Within r2SCAN meta-GGA, orthorhombic IrYGe$_{2}$ (space group Immm, #71) is found to have a volume of the conventional unit cell (32 atoms) of 606.1 Å³. tetragonal Si$_{2}$CGe (space group P$\bar{4}$m2, #115) was studied in r2SCAN meta-GGA, where its volume of the conventional unit cell (4 atoms) equals 60.32 Å³ and its volume per atom equals 15.08 Å³. Within DFT (PBE), Sn2CSe6 (space group C222) is found to have a volume of the conventional unit cell (Z = 2) of 650.1 Å³ and a volume per atom of 36.12 Å³. Within DFT (PBE), C14 Mn$_{2}$Ti is found to have a volume of the conventional unit cell of 152.2 Å³ and a number of atoms in the cell of 12. Within r2SCAN meta-GGA, tetragonal CuTiGeSi (space group P4/nmm, #129) is found to have a volume of the conventional unit cell (Z = 2) of 114.3 Å³. Within r2SCAN meta-GGA, TaV3Mn4Co8 (space group Pm-3m) is found to have a volume of the conventional unit cell of 195.2 Å³, a number of formula units Z of 1 and a volume per atom of 12.20 Å³. monoclinic Cu$_{4}$KAsS$_{4}$ (space group P2$_{1}$, #4) was studied in r2SCAN meta-GGA, where its volume of the conventional unit cell (20 atoms) equals 387.2 Å³. Ge5Te4Se (space group I4/mmm) was studied in r2SCAN+rVV10, where its volume of the conventional unit cell (20 atoms) equals 507.2 Å³ and its volume per atom equals 25.36 Å³. Within SG4, orthorhombic InKH$_{2}$ (space group Cmcm, #63) is found to have a volume of the conventional unit cell (16 atoms) of 338.3 Å³. Within PET-MAD-S 1.6 (machine-learned potential), tetragonal RbCsN$_{3}$I (space group P42$_{1}$2, #90) is found to have a volume of the conventional unit cell of 343.6 Å³, a number of formula units Z of 2 and a volume per atom of 28.63 Å³. Within PET-OMAD-S+D3(BJ) (machine-learned potential), Ag2Zn2AlGaS6 (space group P1) is found to have a volume of the conventional unit cell (12 atoms) of 236.3 Å³. Within rVV10, monoclinic LuY$_{2}$F$_{3}$Br$_{6}$ (space group C2/m, #12) is found to have a volume of the conventional unit cell (Z = 2) of 672.8 Å³. Within SevenNet-l3i5 (machine-learned potential), monoclinic MnCrSc$_{2}$CSi$_{2}$ (space group Cm, #8) is found to have a volume of the conventional unit cell of 198.2 Å³ and a number of formula units Z of 2. Within HSE06 hybrid DFT, monoclinic Co$_{2}$WMnTi$_{8}$ (space group C2/m, #12) is found to have a volume of the conventional unit cell of 352.5 Å³ and a number of formula units Z of 2. t-NbLaO$_{4}$ was studied in SevenNet-0 (machine-learned potential), where its volume of the conventional unit cell equals 348.6 Å³ and its number of atoms in the cell equals 24. Within MS-B86bl, tetragonal RhV (space group P4/mmm, #123) is found to have a volume of the conventional unit cell of 26.87 Å³ and a number of atoms in the cell of 2.